Formula; Symmetry; System; Functional; Result
strontium zirconium trioxide; Cmcm; +5.4% [100]/[001] shear strain; HSE06+BSE; refractive index at 589 nm with excitons 2.169
Ti4GaC3Bi; R3m; -; r²SCAN; net magnetic moment 0.0 μB/atom
Li2PdBr6; P-31m; -; r2SCAN+rVV10; "computed layer band gap 1.54 eV; computed layer least direct gap 1.60 eV"
scheelite strontium tungsten oxide; I4_1/a; +1.6% strain applied along the [110] axis; HSE06; computed band gap 6.0 eV